{"formula": "Mg3NiCl8", "sg": "R-3m", "xc": "HSE06", "theoretical energy band gap [eV]": 4.42}
{"formula": "C11H7N", "sg": "P21", "case": "+2.25% biaxial strain in the (001) plane", "xc": "PET-MAD-S 1.6+D3(BJ) (machine-learned potential)", "total energy per atom referenced to zero strain [meV/atom]": 0.493, "average in-plane stress (σxx + σyy)/2 (tensile > 0) [GPa]": 0.325}
{"formula": "Sr4BiPO", "sg": "I4mm", "xc": "r2SCAN+rVV10", "theoretical direct band gap with SOC [eV]": 1.02}
{"formula": "InGa3Te2S2", "sg": "P3m1", "case": "+2.25% shear strain between [1-100] and [11-20]", "xc": "PET-MAD-S 1.6+D3(BJ) (machine-learned potential)", "remark": "without LO-TO splitting", "top zone-centre optical mode [cm-1]": 311}